Calculated properties

Compound  Symmetry  System  Method  Result
Sn₃Te₄Zn  R-3m, No. 166  -  PET-MAD-S 1.6 (machine-learned potential)  B0 41 GPa
AsCd₂P₃Sn₂  C2, No. 5  electron carriers  HSE06+SOC  maximum S²σ/τ at 900 K for abs(S) ≥ 100 μV/K 5.3 ×10¹⁰ W/(m K² s)